DFT results

[r2SCAN+U+rVV10] CoAgF₆ (P1̄, triclinic), (121̄)-oriented surface, outermost layer 0.5 F (out of AgCoF₂), subsurface 0.5 F (out of 2 F), 0.5 F (out of 2 F), a half-occupied layer of AgCoF₂, 1.5 F (out of 2 F), 1.5 F (out of 2 F), AgCoF₁.₅ (out of AgCoF₂) and 2 F, from the bulk band edges: E_vac − E_VBM = 9.61 eV
[DFT-r2SCAN] Li₃TaO₄ (trilithium tantalate) (P2/c, monoclinic), (100)-oriented surface, outermost layer a half-occupied layer of Li, subsurface 2 O, from the bulk band edges: E_vac − E_VBM = 5.98 eV